First-principles data

[rigid-ion Morse (force field)] Ba2SrO3 (Immm): bulk modulus = 62 GPa